First-principles data

Mg3NpN4 (I4/mmm, #139) | r2SCAN meta-GGA | distance to the next valence band of its spin: 0.21 eV
Ni6IrPd (P4/mmm, #123) | r2SCAN meta-GGA | states at Fermi level with spin-orbit coupling: 1.15 per eV per atom
BaAgS5 (C2/c, #15) | r2SCAN+rVV10 | electrons per atom (filled shells, Ag 4d): 9.8 | band centre from the Fermi level (filled shells, Ag 4d): -4.08 eV | electrons per atom (filled shells, Ba 5p): 6.0 | band centre from the Fermi level (filled shells, Ba 5p): -12.76 eV | electrons per atom (filled shells, S 3p): 4.4 | band centre from the Fermi level (filled shells, S 3p): -3.50 eV
pyrite-type PdAs2(111)/cubic SrF2(111) | r2SCAN+rVV10 (remark: this method failed a lab check: work of separation) | work of separation: 0.56 J/m²